DFT results

| Compound | Space group | Method | Result |
|---|---|---|---|
| MoW2Ge3Si3 | I4mm | r²SCAN | cell volume (18 atoms) 256.2 Å³ |
| AgBaTeF | P4/nmm | PBEsol | unit cell volume 190.5 Å³; number of atoms in the cell 8 |
| AuSr2P | R3m | r²SCAN | cell volume (hexagonal axes, 12 atoms) 382.3 Å³ |
| Al4CuCo2Ni | R-3m | PET-OMat-S (machine-learned potential) | conventional cell volume (hexagonal axes, Z = 3) 290.9 Å³ |
| SnPb3S4 | C2/m | LDA | volume of the unit cell 385.9 Å³; number of formula units Z 2 |
| In2Cu2Sr | I4/mmm | PET-OMat-S (machine-learned potential) | cell volume V (10 atoms) 225.6 Å³ |
| Cu6TaTi | Pmm2 | r²SCAN | volume of the unit cell (Z = 1) 102.9 Å³ |
| B1 HfC | - | PBEsol | conventional cell volume 98.16 Å³; number of formula units Z 4 |